compound; space group; functional; formation energy per atom [eV per atom]
MnRhP; Pnma; r2SCAN; -0.75